Simulation summary

We ran r2SCAN+SOC on holes in Ag9GaS6 (P1) (remark: The undoped crystal's own electrons and holes change the coefficient by 10 μV/K or more up to 10¹⁹ per cm³ at 600 K and up to 10²⁰ at 900 K, and the second set's often at heavier doping and lower temperature too. Those values, of which some even have their sign reversed, hang on the gap, and on giving electrons and holes the same relaxation time. r2SCAN usually makes a gap too narrow. HSE06 gives these bands a gap of 0.89 eV) and found that its thermopower at 900 K for a doping level of 1e+18 cm⁻³ is -185 μV/K, its thermopower at 900 K for a doping level of 1e+19 cm⁻³ is -104 μV/K, its thermopower at 900 K for a doping level of 1e+20 cm⁻³ is 310 μV/K and its thermopower at 900 K for a doping level of 1e+21 cm⁻³ is 173 μV/K.

We ran HSE06+SOC on electrons in SnSe3 (P21/m) and found that its thermopower at 900 K for a doping level of 1e+18 cm⁻³ is 21 μV/K, its thermopower at 900 K for a doping level of 1e+19 cm⁻³ is 20 μV/K, its thermopower at 900 K for a doping level of 1e+20 cm⁻³ is 13 μV/K and its thermopower at 900 K for a doping level of 1e+21 cm⁻³ is -50 μV/K.

We ran HSE06+SOC on electrons in K2NiF4-type Ca2GeO4 (I4/mmm) and found that its thermopower at 900 K for a doping level of 1e+18 cm⁻³ is -531 μV/K, its thermopower at 900 K for a doping level of 1e+19 cm⁻³ is -335 μV/K and its thermopower at 900 K for a doping level of 1e+20 cm⁻³ is -156 μV/K.

We ran HSE06 on p-type conduction in Y₄Si₂O₇S₃ (No. 141) and found that its thermopower at 900 K for a doping level of 1e+18 cm⁻³ is 719 μV/K, its thermopower at 900 K for a doping level of 1e+19 cm⁻³ is 521 μV/K and its thermopower at 900 K for a doping level of 1e+20 cm⁻³ is 324 μV/K.

We ran r2SCAN+SOC on mobile electrons in ordered Hg₀.₅Cd₀.₅S (No. 31) (remark: The undoped crystal's own electrons and holes change the coefficient by 10 μV/K or more up to 10¹⁸ per cm³ at 900 K, and the second set's often at heavier doping and lower temperature too. Those values hang on the gap, and on giving electrons and holes the same relaxation time. r2SCAN usually makes a gap too narrow. HSE06 gives these bands a gap of 1.25 eV) and found that its thermopower at 900 K for a doping level of 1e+18 cm⁻³ is -312 μV/K, its thermopower at 900 K for a doping level of 1e+19 cm⁻³ is -171 μV/K and its thermopower at 900 K for a doping level of 1e+20 cm⁻³ is -64 μV/K.

We ran r2SCAN+SOC on electrons in Mg2InTaO6 (R3) and found that its thermopower at 900 K for a doping level of 1e+18 cm⁻³ is -755 μV/K, its thermopower at 900 K for a doping level of 1e+19 cm⁻³ is -556 μV/K, its thermopower at 900 K for a doping level of 1e+20 cm⁻³ is -359 μV/K and its thermopower at 900 K for a doping level of 1e+21 cm⁻³ is -169 μV/K.

When p-type conduction in Ba₂S₃ (No. 109) is calculated with r2SCAN+SOC, the thermopower at 900 K for a doping level of 1e+18 cm⁻³ is 731 μV/K, the thermopower at 900 K for a doping level of 1e+19 cm⁻³ is 533 μV/K, the thermopower at 900 K for a doping level of 1e+20 cm⁻³ is 334 μV/K and the thermopower at 900 K for a doping level of 1e+21 cm⁻³ is 138 μV/K.

We ran HSE06+SOC on p-type conduction in In₂ZnAg₂S₅ (No. 8) and found that its thermopower at 900 K for a doping level of 1e+18 cm⁻³ is 634 μV/K, its thermopower at 900 K for a doping level of 1e+19 cm⁻³ is 438 μV/K, its thermopower at 900 K for a doping level of 1e+20 cm⁻³ is 241 μV/K and its thermopower at 900 K for a doping level of 1e+21 cm⁻³ is 74 μV/K.

We ran r2SCAN+SOC on holes in Cu2CdO4 (I41/a) (remark: The undoped crystal's own electrons and holes change the coefficient by 10 μV/K or more up to 10¹⁹ per cm³ at 600 K and up to 10²⁰ at 900 K, and the second set's often at heavier doping and lower temperature too. Those values, of which some even have their sign reversed, hang on the gap, and on giving electrons and holes the same relaxation time. r2SCAN usually makes a gap too narrow. HSE06 gives these bands a gap of 1.76 eV) and found that its thermopower at 900 K for a doping level of 1e+18 cm⁻³ is -233 μV/K, its thermopower at 900 K for a doping level of 1e+19 cm⁻³ is -158 μV/K, its thermopower at 900 K for a doping level of 1e+20 cm⁻³ is 301 μV/K and its thermopower at 900 K for a doping level of 1e+21 cm⁻³ is 225 μV/K.

When p-type conduction in PbFCl-type HoSF is calculated with HSE06, the thermopower at 900 K for a doping level of 1e+18 cm⁻³ is 704 μV/K, the thermopower at 900 K for a doping level of 1e+19 cm⁻³ is 506 μV/K, the thermopower at 900 K for a doping level of 1e+20 cm⁻³ is 310 μV/K and the thermopower at 900 K for a doping level of 1e+21 cm⁻³ is 135 μV/K.

When mobile electrons in Y₇LaO₁₂ (No. 15) is calculated with r2SCAN+SOC, the thermopower at 900 K for a doping level of 1e+18 cm⁻³ is -623 μV/K, the thermopower at 900 K for a doping level of 1e+19 cm⁻³ is -426 μV/K, the thermopower at 900 K for a doping level of 1e+20 cm⁻³ is -239 μV/K and the thermopower at 900 K for a doping level of 1e+21 cm⁻³ is -99 μV/K.

When mobile electrons in SmCsS₂ (No. 166) is calculated with HSE06, the thermopower at 900 K for a doping level of 1e+18 cm⁻³ is -658 μV/K, the thermopower at 900 K for a doping level of 1e+19 cm⁻³ is -460 μV/K, the thermopower at 900 K for a doping level of 1e+20 cm⁻³ is -266 μV/K and the thermopower at 900 K for a doping level of 1e+21 cm⁻³ is -101 μV/K.

When mobile electrons in BiTeSe (No. 12) is calculated with r2SCAN+SOC (remark: The undoped crystal's own electrons and holes change the coefficient by 10 μV/K or more up to 10¹⁹ per cm³ at 300 K, up to 10²⁰ at 600 K and up to 10²⁰ at 900 K, and the second set's often at heavier doping and lower temperature too. Those values, of which some even have their sign reversed, hang on the gap, and on giving electrons and holes the same relaxation time. r2SCAN usually makes a gap too narrow. HSE06 gives these bands a gap of 0.04 eV), the thermopower at 900 K for a doping level of 1e+18 cm⁻³ is -7 μV/K, the thermopower at 900 K for a doping level of 1e+19 cm⁻³ is -22 μV/K, the thermopower at 900 K for a doping level of 1e+20 cm⁻³ is -124 μV/K and the thermopower at 900 K for a doping level of 1e+21 cm⁻³ is -61 μV/K.

We ran HSE06+SOC on mobile electrons in Y₂SrSi₃O₁₀ (No. 2) and found that its thermopower at 900 K for a doping level of 1e+18 cm⁻³ is -542 μV/K, its thermopower at 900 K for a doping level of 1e+19 cm⁻³ is -345 μV/K and its thermopower at 900 K for a doping level of 1e+20 cm⁻³ is -161 μV/K.

When mobile electrons in InSbTe₃ (No. 160) is calculated with r2SCAN+SOC (remark: The undoped crystal's own electrons and holes change the coefficient by 10 μV/K or more up to 10¹⁹ per cm³ at 300 K, up to 10²⁰ at 600 K and up to 10²⁰ at 900 K, and the second set's often at heavier doping and lower temperature too. Those values hang on the overlap, and on giving electrons and holes the same relaxation time. r2SCAN can close a real gap. HSE06 gives these bands a gap of 0.12 eV), the thermopower at 900 K for a doping level of 1e+18 cm⁻³ is -71 μV/K, the thermopower at 900 K for a doping level of 1e+19 cm⁻³ is -80 μV/K, the thermopower at 900 K for a doping level of 1e+20 cm⁻³ is -144 μV/K and the thermopower at 900 K for a doping level of 1e+21 cm⁻³ is -108 μV/K.

When p-type conduction in ordered Ba₂AuAs₀.₅P₀.₅ (No. 10) is calculated with HSE06+SOC, the thermopower at 900 K for a doping level of 1e+18 cm⁻³ is -474 μV/K, the thermopower at 900 K for a doping level of 1e+19 cm⁻³ is 406 μV/K, the thermopower at 900 K for a doping level of 1e+20 cm⁻³ is 449 μV/K and the thermopower at 900 K for a doping level of 1e+21 cm⁻³ is 260 μV/K.

We ran HSE06+SOC on p-type conduction in Ga₂Sr₃As₄ (No. 15) and found that its thermopower at 900 K for a doping level of 1e+18 cm⁻³ is 522 μV/K, its thermopower at 900 K for a doping level of 1e+19 cm⁻³ is 327 μV/K, its thermopower at 900 K for a doping level of 1e+20 cm⁻³ is 156 μV/K and its thermopower at 900 K for a doping level of 1e+21 cm⁻³ is 61 μV/K.

When p-type conduction in HfCuKS₃ (No. 63) is calculated with HSE06+SOC, the thermopower at 900 K for a doping level of 1e+18 cm⁻³ is 639 μV/K, the thermopower at 900 K for a doping level of 1e+19 cm⁻³ is 441 μV/K, the thermopower at 900 K for a doping level of 1e+20 cm⁻³ is 246 μV/K and the thermopower at 900 K for a doping level of 1e+21 cm⁻³ is 88 μV/K.

We ran HSE06+SOC on mobile electrons in C₆H₆CdINO₃ (No. 2) (remark: The electrons are so heavy that they may hop rather than move in bands, which the calculation assumes) and found that its thermopower at 900 K for a doping level of 1e+18 cm⁻³ is -749 μV/K, its thermopower at 900 K for a doping level of 1e+19 cm⁻³ is -550 μV/K, its thermopower at 900 K for a doping level of 1e+20 cm⁻³ is -351 μV/K and its thermopower at 900 K for a doping level of 1e+21 cm⁻³ is -148 μV/K.

When mobile electrons in AgNO₃ (silver(I) nitrate) (No. 161) is calculated with HSE06+SOC, the thermopower at 900 K for a doping level of 1e+18 cm⁻³ is -710 μV/K, the thermopower at 900 K for a doping level of 1e+19 cm⁻³ is -512 μV/K, the thermopower at 900 K for a doping level of 1e+20 cm⁻³ is -316 μV/K and the thermopower at 900 K for a doping level of 1e+21 cm⁻³ is -136 μV/K.

When p-type conduction in double perovskite NbLa₂LiO₆ is calculated with HSE06+SOC, the thermopower at 900 K for a doping level of 1e+18 cm⁻³ is 866 μV/K, the thermopower at 900 K for a doping level of 1e+19 cm⁻³ is 668 μV/K, the thermopower at 900 K for a doping level of 1e+20 cm⁻³ is 469 μV/K and the thermopower at 900 K for a doping level of 1e+21 cm⁻³ is 272 μV/K.

When p-type conduction in SnHfBa₂O₆ (No. 225) is calculated with r2SCAN+SOC, the thermopower at 900 K for a doping level of 1e+18 cm⁻³ is 846 μV/K, the thermopower at 900 K for a doping level of 1e+19 cm⁻³ is 648 μV/K, the thermopower at 900 K for a doping level of 1e+20 cm⁻³ is 450 μV/K and the thermopower at 900 K for a doping level of 1e+21 cm⁻³ is 252 μV/K.

We ran r2SCAN+SOC on holes in PbS3 (P21/m) (remark: The undoped crystal's own electrons and holes change the coefficient by 10 μV/K or more up to 10¹⁸ per cm³ at 600 K and up to 10¹⁹ at 900 K, and the second set's often at heavier doping and lower temperature too. Those values hang on the gap, and on giving electrons and holes the same relaxation time. r2SCAN usually makes a gap too narrow. HSE06 gives these bands a gap of 0.60 eV) and found that its thermopower at 900 K for a doping level of 1e+18 cm⁻³ is 18 μV/K, its thermopower at 900 K for a doping level of 1e+19 cm⁻³ is 201 μV/K, its thermopower at 900 K for a doping level of 1e+20 cm⁻³ is 177 μV/K and its thermopower at 900 K for a doping level of 1e+21 cm⁻³ is 86 μV/K.

We ran HSE06+SOC on p-type conduction in C54 Al₂Ru and found that its thermopower at 900 K for a doping level of 1e+18 cm⁻³ is 252 μV/K, its thermopower at 900 K for a doping level of 1e+19 cm⁻³ is 257 μV/K and its thermopower at 900 K for a doping level of 1e+20 cm⁻³ is 110 μV/K.

When mobile electrons in CuLuO₂ (No. 194) is calculated with r2SCAN+SOC, the thermopower at 900 K for a doping level of 1e+18 cm⁻³ is -638 μV/K, the thermopower at 900 K for a doping level of 1e+19 cm⁻³ is -441 μV/K, the thermopower at 900 K for a doping level of 1e+20 cm⁻³ is -259 μV/K and the thermopower at 900 K for a doping level of 1e+21 cm⁻³ is -136 μV/K.

We ran HSE06+SOC on holes in CsNa2Be6(BO3)5 (C2) (remark: The holes are so heavy that they may hop rather than move in bands, which the calculation assumes) and found that its thermopower at 900 K for a doping level of 1e+18 cm⁻³ is 846 μV/K, its thermopower at 900 K for a doping level of 1e+19 cm⁻³ is 648 μV/K, its thermopower at 900 K for a doping level of 1e+20 cm⁻³ is 450 μV/K and its thermopower at 900 K for a doping level of 1e+21 cm⁻³ is 252 μV/K.

When p-type conduction in BeMgS₂ (No. 122) is calculated with r2SCAN+SOC, the thermopower at 900 K for a doping level of 1e+18 cm⁻³ is 782 μV/K, the thermopower at 900 K for a doping level of 1e+19 cm⁻³ is 584 μV/K, the thermopower at 900 K for a doping level of 1e+20 cm⁻³ is 387 μV/K and the thermopower at 900 K for a doping level of 1e+21 cm⁻³ is 199 μV/K.

When holes in SrAlH5 (Pbcm) is calculated with r2SCAN+SOC, the thermopower at 900 K for a doping level of 1e+18 cm⁻³ is 769 μV/K, the thermopower at 900 K for a doping level of 1e+19 cm⁻³ is 571 μV/K, the thermopower at 900 K for a doping level of 1e+20 cm⁻³ is 379 μV/K and the thermopower at 900 K for a doping level of 1e+21 cm⁻³ is 213 μV/K.

We ran HSE06+SOC on mobile electrons in K₂HfF₆ (potassium fluorohafnate) (No. 15) and found that its thermopower at 900 K for a doping level of 1e+18 cm⁻³ is -787 μV/K, its thermopower at 900 K for a doping level of 1e+19 cm⁻³ is -589 μV/K, its thermopower at 900 K for a doping level of 1e+20 cm⁻³ is -390 μV/K and its thermopower at 900 K for a doping level of 1e+21 cm⁻³ is -192 μV/K.

We ran r2SCAN+SOC on mobile electrons in ordered Hg₀.₅Cd₀.₅O (No. 12) (remark: The undoped crystal's own electrons and holes change the coefficient by 10 μV/K or more up to 10¹⁸ per cm³ at 900 K, and the second set's often at heavier doping and lower temperature too. Those values hang on the gap, and on giving electrons and holes the same relaxation time. r2SCAN usually makes a gap too narrow. HSE06 gives these bands a gap of 1.97 eV) and found that its thermopower at 900 K for a doping level of 1e+18 cm⁻³ is -464 μV/K, its thermopower at 900 K for a doping level of 1e+19 cm⁻³ is -324 μV/K and its thermopower at 900 K for a doping level of 1e+20 cm⁻³ is -145 μV/K.

We ran HSE06+SOC on electrons in Y3AlC3 (Pmma) and found that its thermopower at 900 K for a doping level of 1e+18 cm⁻³ is -3 μV/K, its thermopower at 900 K for a doping level of 1e+19 cm⁻³ is -3 μV/K and its thermopower at 900 K for a doping level of 1e+20 cm⁻³ is -2 μV/K.

When mobile electrons in CaAl2Si2-type Mg₂BaAs₂ (No. 164) is calculated with r2SCAN+SOC, the thermopower at 900 K for a doping level of 1e+18 cm⁻³ is -670 μV/K, the thermopower at 900 K for a doping level of 1e+19 cm⁻³ is -474 μV/K, the thermopower at 900 K for a doping level of 1e+20 cm⁻³ is -279 μV/K and the thermopower at 900 K for a doping level of 1e+21 cm⁻³ is -108 μV/K.